Computed values

crystal & space group & case & functional & remark & result \\
\hline
AuNiLaSi$_2$ & I-4m2 & - & DFT (r2SCAN) & - & shear modulus 61.9 GPa; modulus of elasticity in tension 159 GPa; Poisson's coefficient ν 0.29; volumetric mass density 8.36 g/cc; bulk modulus of elasticity 124 GPa; universal anisotropy 0.21 \\
VAl2 & P6/mmm & - & SevenNet-l3i5 (machine-learned potential) & - & softest optical mode frequency at q = 0 (negative if unstable) -85.22 cm^-1 \\
alpha-Sr$_{2}$Cu(BO$_{3}$)$_{2}$ & - & (001) slab, terminated by half a layer of Cu, with O beneath, from the bulk band edges & hybrid DFT (HSE06) & - & surface ionization potential (IP) 6.2 eV \\
amorphous Ca0.6Ta0.4O1.6 on 4H-SiC & - & - & r2SCAN with hybrid band edges & a learned potential made the glass & VBO (barrier for holes from 4H-SiC into Ca$_{0.6}$Ta$_{0.4}$O$_{1.6}$) 3.27 eV \\
NiMoO$_4$·H$_2$O & C2/c & - & r2SCAN+U & - & largest spin magnetic moment in an atom-centered sphere 1.70 Bohr magnetons; splitting between spin-up and spin-down bands averaged over the top 1 eV of filled states 0.071 eV; mean spin-splitting energy over the first 1 eV of the unoccupied bands 0.072 eV; min E(other magnetic orders) − min E(altermagnetic orders) 0.4 meV per magnetic atom \\
Al$_5$MgSc$_2$ & P4/mmm & - & r2SCAN+rVV10 & - & average volume per atom 18 Å³ per atom \\
PtPdTaTi & P4mm & - & DFT (r2SCAN) & - & density of states at the Fermi level with spin-orbit coupling 0.51 per eV per atom \\
Cu$_5$AgNi$_2$ & C2/m & - & hybrid DFT (HSE06) & - & magnetic moment per atom 0.2 μ_B/atom \\
U$_2$SbTe & R-3m & - & r2SCAN+rVV10 & - & formation enthalpy -0.8 eV per atom \\
KAsBr$_3$ & C2/m & - & r2SCAN+rVV10 & - & hole effective mass along the b axis 2.1 mₑ; a-axis hole effective mass 2.5 mₑ; m$_h$* (⊥ ab plane) 16 mₑ \\
Ag2Cr2SiS6 & C2/m & - & DFT (r2SCAN) & - & hole effective mass along the b axis 0.58 mₑ; hole mass 6° off the a-axis 2.2 mₑ; valence-band hole effective mass at an angle of 6° to the reciprocal axis c* 4.9 mₑ \\
AgNi$_2$Sb & Fm-3m & - & DFT-LDA & - & average volume per atom 14 Å³ per atom \\
ReCuBa$_2$O$_6$ & R-3m & - & r2SCAN with spin–orbit coupling & - & spin-orbit-induced spin splitting in the valence band 0.00 meV; spin-splitting coefficient α$_{VB}$ 0.00 eV Å; energy separation of the spin-split conduction bands 0.00 meV; spin-splitting strength α in the conduction band 0.00 eV Å \\
Pb$_2$Cl$_3$F & C2/m & - & r2SCAN+rVV10 & - & calculated direct band gap 3.52 eV; calculated fundamental gap including spin–orbit effects 3.09 eV \\
SrCu3O4 & Cmmm & In substituting for Cu (site 1 of 2), 1 in 12 & DFT (r2SCAN) & doubtful & total spin moment per cell 4.056 Bohr magnetons \\
Tl$_3$KSb$_2$Se$_6$ & C2/m & - & r2SCAN+rVV10 & - & convex hull distance ΔE$_{hull}$ 24 meV per atom; atomization energy per atom 2.99 eV per atom; volumetric mass density 6.69 g/cc; E$_{form}$ (SOC) -0.478 eV per atom \\
CuBiBaSe$_3$ & Cmcm & - & HLE16 & doubtful & average electron effective mass 0.31 mₑ \\
C$_6$H$_5$OF & P2$_1$ & - & r2SCAN+rVV10 & - & main component V$_{zz}$ of the EFG tensor at O 14.8 ×10²¹ V/m²; quadrupole asymmetry parameter for oxygen 0.91; absolute value of the nuclear quadrupole coupling constant of oxygen 9.19 MHz; highest pure quadrupole resonance frequency of oxygen 2.47 MHz; main component V$_{zz}$ of the EFG tensor at F 27.3 ×10²¹ V/m²; quadrupole asymmetry parameter for fluorine 0.16 \\
Ba$_3$SiSe$_5$ & I4/mcm & (100) slab & DFT (r2SCAN) & - & specific surface energy 0.4 J m-2 \\
FeRuSr$_4$O$_8$ & Cmmm & neutral H$_\text{i}$, 28-atom cell, from the pure elements & DFT (r2SCAN) & - & E$_f$ -0.5 eV \\
Ir2AgCuAl6 & P3m1 & on the lattice of Ni2AgCuAl6 & DFT (r2SCAN) & - & mean nearest-neighbour distance 2.437 Å; average Ir-site bond length (11 nearest neighbors) 2.619 Å \\
In$_3$Rh$_4$Mn & P4/mmm & - & DFT (r2SCAN) & - & maximum on-site magnetic moment 4.12 Bohr magnetons; magnetization 0.43 T; magnitude of the spin polarization at the Fermi level 1 %; E(lowest non-FM order) − E(FM) 14 meV per magnetic atom \\
Fe$_{14}$O$_{15}$ & P-1 & - & r2SCAN+U & - & square root of the per-axis mean-square displacement (MSD) of Fe at 0 K 0.042 Å; square root of the per-axis mean-square displacement (MSD) of O at 0 K 0.055 Å \\
ZnCuIrSr & R3m & -1.5% uniaxial strain along [1-100], other dimensions held & PET-MAD-S 1.6 (machine-learned potential) & - & softest optical mode frequency at q = 0 (negative if unstable) 66.00 cm^-1 \\
Co1 Ge2 Ho2 & C2/m & - & DFT (r2SCAN) & - & ρλ product along the least favorable axis 70.7 ×10⁻¹⁶ Ω m² \\
Zr4AlAs & P4/mcc & - & DFT (r2SCAN) & - & Re ε$_r$ at 633 nm wavelength 1.6; ε″(633 nm) 22 \\
MoHfGe & Pnma & (100) slab, 10.4 Å film & hybrid DFT (HSE06) & - & N(E) within ~0.2 eV of E$_F$ 0.412 states/eV per atom \\
ordered CdSn$_{0.5}$Ge$_{0.5}$As$_2$ & I-4 & - & r2SCAN+rVV10 & - & main component V$_{zz}$ of the EFG tensor at Sn -0.23 ×10²¹ V/m²; quadrupole asymmetry parameter for tin 0.00; main component V$_{zz}$ of the EFG tensor at Ge 0.32 ×10²¹ V/m²; quadrupole asymmetry parameter for germanium 0.00; absolute value of the nuclear quadrupole coupling constant of germanium 1.49 MHz; highest pure quadrupole resonance frequency of germanium 0.249 MHz \\
Y$_2$P$_4$O$_{13}$ & C222$_1$ & at 300 K & DFT (r2SCAN) & - & phonon frequency below which 50% of the heat is carried for a grain size of 100 nm 56 cm^-1; phonon frequency below which 90% of the heat is carried for a grain size of 100 nm 240 cm^-1 \\
SnPtTe & Pca2$_1$ & I$_\text{Te}$ & hybrid DFT (HSE06) & further charges may be stable & (0/1+) defect level above the top of the valence band 0.17 eV; (0/1+) defect level below the bottom of the conduction band 0.00 eV \\
Ga$_2$Te$_5$ & C2/m & at 600 K & r2SCAN+rVV10 & - & κ$_L$ along a in a single 100 nm grain 0.30 W m-1 K-1; single-grain lattice thermal conductivity κ$_l$ (b axis, 100 nm grain) 2.3 W m-1 K-1; grain-interior phonon thermal conductivity parallel to c at 100 nm grain size 0.43 W m-1 K-1 \\
C$_{19}$H$_{13}$ClN$_2$ & P-1 & - & r2SCAN+rVV10 & - & main component V$_{zz}$ of the EFG tensor at Cl 34.5 ×10²¹ V/m²; quadrupole asymmetry parameter for chlorine 0.10; absolute value of the nuclear quadrupole coupling constant of chlorine 68.1 MHz; highest pure quadrupole resonance frequency of chlorine 34.1 MHz \\